Simulation summary

| crystal | space group | method | result |
|---|---|---|---|
| tetragonal magnesium antimonate | P42/mnm | r²SCAN | unit cell volume 201.4 Å³; number of atoms in the cell 18 |
| tetragonal Ba5O4 | I4/m | r²SCAN | cell volume V (Z = 2) 437.8 Å³; volume per atom 24.32 Å³ |